Calculations on K2HfWO6 (space group Fm-3m, cubic) with vdW-DF3-opt2 yield a conventional cell volume of 517.6 Å³ and a number of formula units Z of 4.
Calculations on AuAlAsBr (space group Cc, monoclinic) with PET-OMat-S (machine-learned potential) yield a conventional cell volume of 486.3 Å³ and a number of formula units Z of 4.
With PET-OMat-S (machine-learned potential), we obtain for HfZr2N3 (space group P-3m1, trigonal) a conventional cell volume (6 atoms) of 71.88 Å³.
Calculations on Fe4CoMnNi2 (space group P4/mmm, tetragonal) with GGA-PBE yield a conventional cell volume of 92.72 Å³ and a number of atoms in the cell of 8.
Calculations on Nb2RuTi3 (space group P63/mmc, hexagonal) with HSE yield a conventional cell volume (12 atoms) of 199.0 Å³.
Calculations on Zn3WO5 (space group P3, trigonal) with r²SCAN yield a conventional cell volume (Z = 6) of 653.4 Å³ and a volume per atom of 12.10 Å³.
With r²SCAN, we obtain for Rb2KMoF6 (space group Fm-3m, cubic) a conventional cell volume (Z = 4) of 744.8 Å³.
Calculations on Na2Sr6N3 (space group R-3m, rhombohedral) with r²SCAN yield a conventional cell volume (hexagonal axes) of 1039 Å³ and a number of atoms in the cell of 33.
Calculations on ordered CdS0.4Se0.4Te0.2 (space group I-4m2, tetragonal) with Stillinger-Weber (force field) yield a conventional cell volume of 552.9 Å³ and a number of atoms in the cell of 20.
Calculations on La2NiSnO6 (space group P21/c, monoclinic) with GGA-PBE yield a conventional cell volume of 265.5 Å³ and a number of formula units Z of 2.
Calculations on NbSb6O12 (space group R-3, rhombohedral) with SevenNet-l3i5 (machine-learned potential) yield a conventional cell volume (hexagonal axes, 57 atoms) of 944.5 Å³.
Calculations on boron nitride (space group F-43m, cubic) with PET-OMat-S (machine-learned potential) yield a conventional cell volume (8 atoms) of 47.55 Å³ and a volume per atom of 5.944 Å³.
With HSE, we obtain for Pb3SnS4 (space group R-3m, rhombohedral) a conventional cell volume (hexagonal axes, Z = 3) of 625.8 Å³.
With r²SCAN, we obtain for RuZnP (space group Pnma, orthorhombic) a conventional cell volume of 168.1 Å³ and a number of atoms in the cell of 12.
Calculations on Sr3GeO5 (space group P4/ncc, tetragonal) with r2SCAN+rVV10 yield a conventional cell volume (Z = 4) of 541.8 Å³.
Calculations on zinc hexafluorozirconate (space group R-3, rhombohedral) with r²SCAN yield a conventional cell volume (hexagonal axes, 24 atoms) of 352.1 Å³.
Calculations on Ca4LaO(BO3)3 (space group Cm) with optB86b-vdW yield a conventional cell volume (36 atoms) of 463.7 Å³.
With PET-OMAD-S (machine-learned potential), we obtain for Ti2VC3 (space group P-3m1, trigonal) a conventional cell volume of 56.74 Å³, a number of formula units Z of 1 and a volume per atom of 9.456 Å³.
Calculations on Au4Ag (space group C2/m) with HSE yield a conventional cell volume (Z = 2) of 175.6 Å³.
With r²SCAN, we obtain for La2Pd15Ag2 (space group R-3m, rhombohedral) a conventional cell volume (hexagonal axes, 57 atoms) of 989.0 Å³.
With r²SCAN, we obtain for SrCa2PN (space group Cc, monoclinic) a conventional cell volume of 450.4 Å³ and a number of atoms in the cell of 20.
With r²SCAN, we obtain for rhombohedral perovskite lanthanum gallate a conventional cell volume (hexagonal axes, 30 atoms) of 353.7 Å³.
With MACE-MPA-0 (machine-learned potential), we obtain for NbNiSi (space group P42/mmc, tetragonal) a conventional cell volume (Z = 2) of 92.06 Å³.
With r2SCAN+U, we obtain for TlSnVF6 (space group P1, triclinic) a conventional cell volume of 148.1 Å³, a number of formula units Z of 1 and a volume per atom of 16.46 Å³.
Calculations on Ca3YFe4Sn12 (space group Pm-3n, cubic) with r²SCAN yield a conventional cell volume (Z = 2) of 911.6 Å³.
With r²SCAN, we obtain for CoCu3Au4In4 (space group P2/m, monoclinic) a conventional cell volume of 226.4 Å³ and a number of atoms in the cell of 12.
Calculations on PbTiSe3 (space group P-1, triclinic) with GGA-PBEsol yield a conventional cell volume of 240.8 Å³ and a number of atoms in the cell of 10.
With PET-OMat-S (machine-learned potential), we obtain for marcasite ruthenium diphosphide a conventional cell volume of 88.33 Å³ and a number of atoms in the cell of 6.
With r²SCAN, we obtain for lithium thioindate (space group Pna21, orthorhombic) a conventional cell volume of 366.4 Å³, a number of formula units Z of 4 and a volume per atom of 22.90 Å³.
With PET-OMat-S (machine-learned potential), we obtain for Na3LaCl6 (space group R3) a conventional cell volume (hexagonal axes) of 855.8 Å³ and a number of formula units Z of 3.
With rVV10, we obtain for PdSeS (space group P3m1, trigonal) a conventional cell volume (Z = 1) of 58.55 Å³ and a volume per atom of 19.52 Å³.
Calculations on Co4GeSi (space group P4/mmm) with r²SCAN yield a conventional cell volume of 75.11 Å³ and a number of formula units Z of 1.